DFT results

Compound & Space group & Functional & Result \\
\hline
ScTiTaO6 & C2/m, No. 12 & r2SCAN & volume of the unit cell (36 atoms) 409.3 Å³ \\
B2 PdAl & Pm-3m & EAM (force field) & volume of the unit cell 32.17 Å³; number of formula units Z 1 \\
Nb5Cr & Cmmm & r2SCAN & volume of the unit cell 203.0 Å³; number of atoms in the cell 12 \\
HfGeSiN4 & Cm, No. 8 & PBEsol & volume of the unit cell 299.6 Å³; number of atoms in the cell 28; volume per atom 10.70 Å³ \\